DFT results

With PBEsol + spin-orbit coupling, we obtain for tetragonal YPt2B2C [I4/mmm, #139] a superconducting gap of 3.2 meV, a gap spread of 42 %, a London penetration depth of 63 nm, a coherence length of 14 nm, a Sommerfeld coefficient with phonon enhancement of 15 mJ/(K² mol of formula units) and a states of both spins at Fermi level of 0.46 per eV per atom.

With HSE06, we obtain for rhombohedral K3Ce3NpS8 [R-3m, #166] a computed band gap of 2.44 eV.